{"formula": "RbNaAsH", "sg": "P3m1", "xc": "PET-OMat-S (machine-learned potential)", "average volume per atom [A^3/atom]": 28}
{"formula": "LaIr₃", "sg": "R-3m", "xc": "AM05", "average volume per atom [A^3/atom]": 18}
{"formula": "V36MoRh17C18", "sg": "P-6m2", "xc": "r2SCAN meta-GGA", "average volume per atom [A^3/atom]": 11}
{"formula": "PtSn6Sb", "sg": "C2/m", "xc": "r2SCAN meta-GGA", "average volume per atom [A^3/atom]": 30}
{"formula": "LiS", "sg": "P-6m2", "xc": "HSE06 hybrid DFT", "average volume per atom [A^3/atom]": 17}
{"formula": "CdHg₂Te₂Se", "sg": "Cmc2₁", "xc": "Stillinger-Weber (force field)", "average volume per atom [A^3/atom]": 32}
{"formula": "RbK2YCl6", "sg": "R3", "xc": "r2SCAN+rVV10", "average volume per atom [A^3/atom]": 33}
{"formula": "UCo4Pb", "sg": "F-43m", "xc": "HSE06 hybrid DFT", "average volume per atom [A^3/atom]": 14}
{"formula": "AlSn₃Cu₂", "sg": "Fmm2", "xc": "PET-OMat-S (machine-learned potential)", "average volume per atom [A^3/atom]": 20}
{"formula": "PtGaAgZn", "sg": "P4mm", "xc": "r2SCAN meta-GGA", "average volume per atom [A^3/atom]": 16}
{"formula": "TlAgCa2Cl6", "sg": "R3", "xc": "r2SCAN+rVV10", "average volume per atom [A^3/atom]": 27}
{"formula": "La₃N₂", "sg": "R-3m", "xc": "r2SCAN+rVV10", "average volume per atom [A^3/atom]": 23}